Calculated properties

## Pd3Bi2S2 (C2/m)
r2SCAN results
mean Bader atomic volume of palladium: 17.8 Å³
mean Bader atomic volume of bismuth: 25.4 Å³
mean Bader atomic volume of sulfur: 22.5 Å³

## CuV6O15 (P-1)
r2SCAN+U results
number of electrons in occupied 3d states per Cu atom: 9.4
centre of gravity of the occupied Cu 3d states with respect to the Fermi energy: -1.80 eV
number of electrons in occupied 3d states per V atom: 2.9
centre of gravity of the occupied V 3d states with respect to the Fermi energy: -4.92 eV
number of electrons in occupied 2p states per O atom: 4.8
centre of gravity of the occupied O 2p states with respect to the Fermi energy: -4.41 eV